Simulation summary

mBEEF predicts that Zr₃PdAl₃Ge₂ [P6̄2m, no. 189] has a unit cell volume of 155.4 Å³ and a number of atoms in the cell of 9.
DFT (r2SCAN) gives Ti₃Mn₄AlH [Pmmm, no. 47] a unit cell volume of 120.5 Å³ and a number of formula units Z of 1.
r2SCAN+rVV10 predicts that Si₂O₃(SO₃) [C2/m, no. 12] has a unit cell volume of 479.5 Å³, a number of atoms in the cell of 36 and a volume per atom of 13.32 Å³.
DFT (LDA) predicts that orthorhombic YFeO₃ has a unit cell volume (20 atoms) of 196.2 Å³ and a volume per atom of 9.810 Å³.
MEAM (force field) gives FeNi [Pm3̄m, no. 221] a unit cell volume (Z = 1) of 23.23 Å³.
DFT (PBEsol) predicts that CSi₃ [P2₁/m, no. 11] has a unit cell volume of 120.3 Å³ and a number of atoms in the cell of 8.
SevenNet-0 (machine-learned potential) gives AlIrCo₄ [F4̄3m, no. 216] a unit cell volume (24 atoms) of 287.4 Å³.
HSE06+D3 gives orthorhombic LiInS₂ a unit cell volume of 345.8 Å³ and a number of atoms in the cell of 16.
DFT (r2SCAN) gives SiAs₂ [P4̄2m, no. 111] a unit cell volume (Z = 7) of 466.6 Å³.
DFT (r2SCAN) gives ZnTa₂N₄ [Pnma, no. 62] a unit cell volume (28 atoms) of 325.1 Å³.
hybrid DFT (HSE06) gives CoSn2 [Fm-3m] a unit cell volume (12 atoms) of 227.2 Å³.
DFT (PBEsol) gives K₂LiBiI₆ [Fm3̄m, no. 225] a unit cell volume (40 atoms) of 1652 Å³ and a volume per atom of 41.29 Å³.
WC gives antifluorite Mg₂Ge a unit cell volume of 258.9 Å³ and a number of formula units Z of 4.
PET-OMat-S (machine-learned potential) gives FeCo₃Ga₂ [P4/mmm, no. 123] a unit cell volume (Z = 1) of 71.18 Å³.
optB86b-vdW gives Cs₃TlTeS [P2₁/m, no. 11] a unit cell volume of 489.0 Å³, a number of atoms in the cell of 12 and a volume per atom of 40.75 Å³.
DFT (r2SCAN) predicts that WIrPt [Pnma, no. 62] has a unit cell volume of 179.2 Å³ and a number of formula units Z of 4.
DFT (PBEsol) predicts that TiMnTe8 [P422] has a unit cell volume of 276.5 Å³ and a number of formula units Z of 1.
DFT (r2SCAN) gives Mg₂CdZn₃ [R3̄m, no. 166] a unit cell volume (hexagonal axes, Z = 3) of 317.0 Å³ and a volume per atom of 17.61 Å³.
DFT (PBEsol) gives YRhSi [P4/nmm, no. 129] a unit cell volume (6 atoms) of 109.7 Å³.
r2SCAN+D4 gives Cs₃As [P6₃cm, no. 185] a unit cell volume of 1132 Å³ and a number of atoms in the cell of 24.
r2SCAN+U+rVV10 predicts that Fe2CrI8 [Cm] has a unit cell volume (22 atoms) of 816.2 Å³ and a volume per atom of 37.10 Å³.
DFT (PBEsol) gives Zr₄TaC₄ [I4/m, no. 87] a unit cell volume of 246.1 Å³ and a number of formula units Z of 2.
PET-OMat-S (machine-learned potential) gives Ru₂Rh [C2/c, no. 15] a unit cell volume (12 atoms) of 166.1 Å³ and a volume per atom of 13.84 Å³.
EAM (force field) gives Co₃Ag₂Cu₂ [I4mm, no. 107] a unit cell volume (14 atoms) of 186.8 Å³ and a volume per atom of 13.35 Å³.
DFT (r2SCAN) predicts that PtLi₇ [Fm3̄m, no. 225] has a unit cell volume of 495.2 Å³ and a number of formula units Z of 4.
r2SCAN+rVV10 gives CsLiPuCl₅ [C2/c, no. 15] a unit cell volume (32 atoms) of 1025 Å³.
DFT (r2SCAN) gives Tl₂Si₂O₇ [C2/m, no. 12] a unit cell volume of 282.0 Å³ and a number of formula units Z of 2.
PET-OMat-S (machine-learned potential) gives Co5Pt3Ge4 [Pm] a unit cell volume of 159.1 Å³ and a number of atoms in the cell of 12.
SOGGA predicts that Cu₂HgSnSe₂S₂ [Fmm2, no. 42] has a unit cell volume of 709.8 Å³, a number of atoms in the cell of 32 and a volume per atom of 22.18 Å³.
MACE-MPA-0 (machine-learned potential) predicts that Zr₂InN [P6₃/mmc, no. 194] has a unit cell volume of 140.4 Å³ and a number of formula units Z of 2.
DFT (r2SCAN) gives BaSiTe3 [C2/m] a unit cell volume of 732.3 Å³ and a number of atoms in the cell of 20.
DFT (r2SCAN) gives SnSi₂O₆ [C2, no. 5] a unit cell volume (18 atoms) of 252.9 Å³.